Formula & Symmetry & Functional & Result \\
\hline
NbPtSTe$_3$ & P3m1, #156 & optPBE-vdW & unit cell volume 161.8 Å³; number of atoms in the cell 6 \\
Si$_7$Ge & P$\bar{4}$3m, #215 & PET-OMAD-S (machine-learned potential) & volume of the unit cell 162.6 Å³; number of formula units Z 1 \\